C10H10Br8N2Sn [P-1]
functional: r²SCAN+rVV10
electrons per atom (filled shells, Sn 5p): 1.3
band centre from the valence band top (filled shells, Sn 5p): -2.93 eV
electrons per atom (filled shells, C 2p): 2.8
band centre from the valence band top (filled shells, C 2p): -5.37 eV
electrons per atom (filled shells, Br 4p): 5.3
band centre from the valence band top (filled shells, Br 4p): -1.33 eV